La4N3H2F [P2/m, no. 10] was studied in GGA-PBEsol, where its unit cell volume equals 167.3 Å³ and its number of atoms in the cell equals 10.
Within r²SCAN, AlVO4 [P-1, no. 2] is found to have a unit cell volume (Z = 6) of 424.4 Å³.
NaHgPS4 [I-4, no. 82] was studied in LDA, where its cell volume (14 atoms) equals 350.9 Å³.
Nb3CN2 [Pmmm] was studied in MACE-MPA-0 (machine-learned potential), where its unit-cell volume equals 133.7 Å³ and its number of formula units Z equals 2.
Within GGA-PBEsol, ReAlPb [I4mm, no. 107] is found to have a conventional cell volume of 104.5 Å³ and a number of formula units Z of 2.
ThPa3Co4Sn4 [P-4m2] was studied in r²SCAN, where its volume of the conventional unit cell (12 atoms) equals 260.6 Å³.
LiAuCl2 [Amm2, no. 38] was studied in revPBE, where its unit-cell volume equals 186.3 Å³ and its number of formula units Z equals 2.
CuMoFe2Pt4 [P4/mmm] was studied in CHGNet 0.3.0 (machine-learned potential), where its unit cell volume (Z = 1) equals 114.7 Å³.
BeHgMg2S4 [R3m, no. 160] was studied in r2SCAN+rVV10+SOC, where its conventional cell volume (hexagonal axes) equals 504.4 Å³ and its number of atoms in the cell equals 24.
Within PBEsol+D3, In4AlAs3PSb [P1, no. 1] is found to have a cell volume of 274.4 Å³, a number of atoms in the cell of 10 and a volume per atom of 27.44 Å³.
La2NiAlO6 [P4/mmm, no. 123] was studied in MACE-MPA-0 (machine-learned potential), where its unit-cell volume (Z = 1) equals 113.8 Å³.
RhAl2 [I4/mmm] was studied in GGA-PBEsol, where its unit cell volume (6 atoms) equals 83.49 Å³.
InCu2Sb [R-3m, no. 166] was studied in PET-OMat-S (machine-learned potential), where its unit cell volume (hexagonal axes, Z = 3) equals 239.3 Å³.
NbNi6In [P4/mmm] was studied in r²SCAN, where its conventional cell volume equals 98.32 Å³, its number of formula units Z equals 1 and its volume per atom equals 12.29 Å³.
Within PET-OMAD-S+D3(BJ) (machine-learned potential), KLiO [Cmce, no. 64] is found to have a unit cell volume of 322.1 Å³ and a number of atoms in the cell of 24.
Th2NAsO [P3m1, no. 156] was studied in r²SCAN, where its volume of the conventional unit cell (Z = 1) equals 99.73 Å³.
Hg2STe [R3m, no. 160] was studied in PET-OMAD-S (machine-learned potential), where its cell volume (hexagonal axes) equals 358.6 Å³ and its number of atoms in the cell equals 12.
Within rev-vdW-DF2, Zr2TaC3 [P-3m1] is found to have a volume of the conventional unit cell of 73.99 Å³, a number of formula units Z of 1 and a volume per atom of 12.33 Å³.
Within r²SCAN, monoclinic BaBiO3 [C2/m, no. 12] is found to have a unit-cell volume (20 atoms) of 331.4 Å³.
Rb2K2AgAuP2 [Pm, no. 6] was studied in HSE, where its cell volume equals 483.1 Å³ and its number of formula units Z equals 2.
Within PBE+D3, HgZn5S6 [P3m1] is found to have a conventional cell volume of 246.6 Å³ and a number of atoms in the cell of 12.
Cr5Rh6Al [Immm, no. 71] was studied in r²SCAN, where its unit cell volume equals 325.9 Å³ and its number of atoms in the cell equals 24.
Sc3YAl2N6 [C2, no. 5] was studied in GGA-PBE, where its unit cell volume (24 atoms) equals 271.6 Å³ and its volume per atom equals 11.32 Å³.
In4Ga2As5P [Cm, no. 8] was studied in r²SCAN, where its conventional cell volume (Z = 2) equals 623.7 Å³.